According to r²SCAN+U, orthorhombic MnCr₂SbO₈ (Cmmm, orthorhombic) has a states at the Fermi level of 0.17 per eV per atom.
At the rev-vdW-DF2 level, triclinic C₆H₆AlIO₂ (P1̄, triclinic) (at a pressure of 1 GPa) shows a calculated band gap of 2.94 eV.